[r²SCAN] RbCl₃ (Pa3̄): total magnetic moment per formula unit = 0.00 μB